DFT results

## TaNbIr2 (P4/mmm, tetragonal), 193Ir Mössbauer parameters
r2SCAN results
isomer shift at Ir nuclei with respect to a metallic Ir absorber: 1.01 mm/s